Within MACE-MPA-0 (machine-learned potential), ZrNb2Mn3 [I4/mmm] is found to have a bulk modulus K of 189 GPa.